Calculated properties

crystal	space group	functional	remark	result
CaCu2O2	I4_1/amd, No. 141	HSE06	-	volume of the unit cell (20 atoms) 267.2 Å³
A15 Nb3Pt	-	vdW-DF-cx	-	volume of the unit cell (Z = 2) 136.1 Å³
Ca2SbN3	C2/c, No. 15	HSE06	-	volume of the unit cell 379.3 Å³; number of atoms in the cell 24
MgMnIrPt	F-43m, No. 216	LDA	not the ground state	unit cell volume 221.4 Å³; number of formula units Z 4
Fe2RhCu	I4/mmm	r²SCAN	-	unit-cell volume (Z = 2) 100.2 Å³; volume per atom 12.52 Å³
Hf4NiGe	I422, No. 97	SCAN	-	unit-cell volume 216.3 Å³; number of atoms in the cell 12
SnPbSi2Ge4	I-4, No. 82	GFN1-xTB (tight binding)	-	cell volume 417.3 Å³; number of atoms in the cell 16
LiTiCu4	F-43m	r²SCAN	-	unit-cell volume 312.7 Å³; number of formula units Z 4; volume per atom 13.03 Å³
Sc3Te	Cmcm, No. 63	LDA	-	conventional cell volume (Z = 4) 351.0 Å³; volume per atom 21.94 Å³
MgZnGa4O8	F-43m	MACE-MPA-0 (machine-learned potential)	-	unit cell volume 603.6 Å³; number of formula units Z 4
Hf3VCN2	I4mm	HSEsol	-	unit cell volume 173.9 Å³; number of atoms in the cell 14
Mg2Zn3O5	Cm, No. 8	PBEsol	-	unit cell volume 236.3 Å³; number of formula units Z 2
ScAl3N4	P-43m, No. 215	PET-OMat-S (machine-learned potential)	-	conventional cell volume 92.95 Å³; number of formula units Z 1
ordered Ge0.75Sn0.25	Pmn2_1, No. 31	RPBE	-	cell volume V 227.6 Å³; number of atoms in the cell 8; volume per atom 28.45 Å³
V2Fe	P-3m1, No. 164	PET-OMat-S (machine-learned potential)	-	cell volume 72.95 Å³; number of atoms in the cell 6
In3AlN2SbP	Cm, No. 8	PBEsol	-	unit cell volume 327.8 Å³; number of formula units Z 2
TiNb2O6	C2	r2SCAN+U	-	unit cell volume 609.1 Å³; number of atoms in the cell 54
V2Pd	Fmmm	PET-OMat-S (machine-learned potential)	-	unit cell volume 168.1 Å³; number of atoms in the cell 12; volume per atom 14.01 Å³
Mg2VN3	C2/c	r²SCAN	-	unit cell volume 226.3 Å³; number of atoms in the cell 24; volume per atom 9.430 Å³
InGaAlSb3	P3m1	PBE+D3(BJ)	-	cell volume (6 atoms) 184.8 Å³
YCuIn2	I4/mmm, No. 139	PBEsol	-	volume of the unit cell (Z = 4) 331.5 Å³; volume per atom 20.72 Å³
MoVN2	P4/mmm, No. 123	PBEsol	-	conventional cell volume 36.99 Å³; number of atoms in the cell 4; volume per atom 9.248 Å³
La2AsSe	P4/mmm, No. 123	N12	-	unit-cell volume (Z = 1) 111.5 Å³; volume per atom 27.88 Å³
SnSiS3	P1, No. 1	r2SCAN+rVV10	-	unit cell volume (20 atoms) 506.6 Å³
MgTi2NH	R3m, No. 160	r²SCAN	-	volume of the unit cell (hexagonal axes) 174.5 Å³; number of formula units Z 3
BiInSb4Te9	Cm	PBE+D3(BJ)	-	cell volume V 947.7 Å³; number of formula units Z 2; volume per atom 31.59 Å³
Zr2MoO7	P-1, No. 2	r2SCAN+rVV10	-	cell volume (Z = 8) 970.4 Å³
NiCu2Ti	F-43m	PBE	-	conventional cell volume (16 atoms) 203.8 Å³
BaSr2Au3In9	Fmm2, No. 42	r²SCAN	-	unit-cell volume 1613 Å³; number of atoms in the cell 60
Co3Al2	P4/mmm, No. 123	SevenNet-0 (machine-learned potential)	-	cell volume (Z = 2) 116.0 Å³
SrOs2O6	P-31m, No. 162	PBEsol	-	unit-cell volume (Z = 1) 124.9 Å³; volume per atom 13.88 Å³
Ge8S3Se4Te	P4/mmm, No. 123	r²SCAN	-	unit cell volume 350.1 Å³; number of formula units Z 1; volume per atom 21.88 Å³